DFT results

crystal	space group	method	Poisson's ratio (Hill average)	longitudinal speed of sound in a polycrystal [km/s]	transverse speed of sound in a polycrystal [km/s]	elastic Debye temperature [K]	measured
rock-salt PbTe	Fm-3m	PBEsol	0.246	3.133	1.817	186.6	Poisson's ratio = 0.28 (rock salt, ultrasonic sound velocity), longitudinal speed of sound = 2910 m/s (rock-salt, ultrasonic), transverse speed of sound = 1610 m/s (rock-salt, ultrasonic), Debye temperature = 130 K (rock salt, 300 K)
fluorite-type PbF2	-	PBE	0.347	3.602	1.741	222.5	Poisson's ratio = 0.33 (β), longitudinal speed of sound = 3.407 km/s (fluorite, 298 K, Hill average of single-crystal elastic constants, resonance), transverse speed of sound = 1.7 km/s (fluorite, 298 K, Hill average of single-crystal elastic constants, resonance), Debye temperature = 218 K (β)